DFT results

Q: What does r2SCAN meta-GGA give for Dy2Co7B3 (P6/mmm)?
A: The energy above the hull (EAH) is 33 meV/atom, the volumetric mass density is 9.31 g/cm3 and the net magnetisation without the 4f contribution is 5.65 μB per formula unit.

Task: estimate the r2SCAN meta-GGA result for SrCa2GeS4 (#14).
Answer: effective static dielectric constant seen by a point charge 15.7

Task: estimate the r2SCAN meta-GGA result for Mo2CuGa5 (#65).
Answer: average QTAIM charge of Mo 0.18 e, average QTAIM charge of Cu -0.26 e and average QTAIM charge of Ga -0.02 e

Task: estimate the a learned potential result for melt-quenched amorphous (SiO2)0.751(Al2O3)0.156(TiO2)0.092.
Answer: specific mass 2.351 g/cm3, atomic density 68.501 atoms/nm³ and mean cation coordination number 4.088

Q: What does DFT (PBEsol) give for Sc4Zr2ZnGaC2 (#139)?
A: The E_form is -0.59 eV atom⁻¹.

Task: estimate the r2SCAN meta-GGA result for Nb2Au (#139).
Answer: plasma energy ħω_p 6.08 eV, r.m.s. Fermi speed 6.64 ×10⁵ m/s, interconnect figure of merit ρλ 9.42 ×10⁻¹⁶ Ω m², lowest plasma frequency ω_p 5.59 eV, plasma frequency along the direction where it is highest 6.31 eV and figure of merit ρλ along the optimal transport axis 8.21 ×10⁻¹⁶ Ω m²

Task: estimate the r2SCAN-L result for MgAl (#65) (cell parameters taken from MgZn).
Answer: electronic density of states near the Fermi level (within about 0.4 eV) 0.359 states/eV per atom

Task: estimate the r2SCAN meta-GGA result for Sr3Pt2P4 (#12).
Answer: electronic density of states N(E_F) with SO coupling 0.39 per eV per atom

Q: What does r2SCAN meta-GGA give for Ti2Si (#194)?
A: The spectral reflectance R(λ) at 450 nm is 51 %, the spectral reflectance R(λ) at 550 nm is 54 %, the spectral reflectance R(λ) at 633 nm is 54 % and the spectral reflectance R(λ) at 650 nm is 55 %.

Task: estimate the r2SCAN+rVV10 with HSE06 band edges result for a Ba3P14(010)/SrTiO3(110) stack.
Answer: valence band offset (film relative to the substrate) 1.81 eV and conduction band offset (film relative to the substrate) 0.91 eV

Q: What does r2SCAN meta-GGA give for ZnMoO4 (P2/c)?
A: The effective mass of electrons is 1.30 m₀.

Task: estimate the PET-OMat-S (machine-learned potential) result for Zn6S4SeTe (#156).
Answer: E_form -0.70 eV atom⁻¹

Q: What does r2SCAN meta-GGA give for RbPt(SO4)2 (#2) (temp. 300 K)?
A: The lattice thermal conductivity κ_L is 1.5 W/m·K, the lattice thermal conductivity κ_pure of isotopically pure material is 1.5 W/m·K, the lattice thermal conductivity at a grain size of 100 nm is 1.3 W/m·K, the lattice heat diffusivity is 0.77 mm²/s, the volumetric specific heat at constant volume is 1.88 MJ/(m³ K) and the heat-capacity-weighted anharmonic linewidth (% of frequency) is 3.2.

Task: estimate the r2SCAN meta-GGA result for Fe5Co3 (#123).
Answer: E_form -0.18 eV atom⁻¹

Q: What does r2SCAN meta-GGA give for Mn7Se8 (P-4m2)?
A: The mean atomic volume is 25.0 A^3/atom.

Q: What does r2SCAN meta-GGA give for Pd6CuZn5 (Cmmm)?
A: The free-carrier plasma energy without interband screening is 6.61 eV, the lowest principal unscreened plasma frequency is 5.65 eV, the −ε_1/ε_2 at 633 nm is 0.44, the fraction of incident sunlight absorbed by an opaque specimen is 33 %, the visible light transmission (VLT) through a 10 nm film is 32 % and the energy width ΔE of the hyperbolic window is 0.00 eV.